First-principles data

r²SCAN gives Ti$_{3}$Nb$_{2}$Sn [Cmmm, No. 65] a mean Bader charge (Ti) of 0.85 e, a mean Bader charge (Nb) of -0.63 e and a mean Bader charge (Sn) of -1.29 e.
r2SCAN+rVV10 predicts that Rh$_{2}$SbTe$_{2}$ [P6$_{3}$/mmc, No. 194] has a mean Bader charge (Rh) of -0.36 e, a mean Bader charge (Sb) of 0.50 e and a mean Bader charge (Te) of 0.10 e.
r2SCAN+rVV10 gives NaPdH2F8 [P-1] a mean Bader charge (Na) of 0.92 e, a mean Bader charge (Pd) of 2.08 e, a mean Bader charge (H) of 0.75 e and a mean Bader charge (F) of -0.56 e.
r²SCAN predicts that AcFeTh$_{2}$N$_{5}$ [I4/mcm, No. 140] has a mean Bader charge (Fe) of 1.34 e, a mean Bader charge (Ac) of 2.08 e, a mean Bader charge (Th) of 2.38 e and a mean Bader charge (N) of -1.63 e.
r2SCAN+rVV10 predicts that HgGeI$_{2}$ [R3m, No. 160] has a mean Bader charge (Hg) of -0.01 e, a mean Bader charge (Ge) of 0.73 e and a mean Bader charge (I) of -0.36 e.
r²SCAN gives Ba(AsF$_{6}$)F [P$\bar{1}$, No. 2] a mean Bader charge (Ba) of 1.77 e, a mean Bader charge (As) of 3.27 e and a mean Bader charge (F) of -0.72 e.
r²SCAN predicts that RaZrO$_{3}$ [Pm$\bar{3}$m, No. 221] has a mean Bader charge (Ra) of 1.61 e, a mean Bader charge (Zr) of 2.64 e and a mean Bader charge (O) of -1.41 e.
r2SCAN+rVV10 predicts that C$_{24}$H$_{28}$Nd$_{2}$O$_{26}$ [P$\bar{1}$, No. 2] has a mean Bader charge (Nd) of 2.35 e, a mean Bader charge (H) of 0.52 e, a mean Bader charge (C) of 0.56 e and a mean Bader charge (O) of -1.26 e.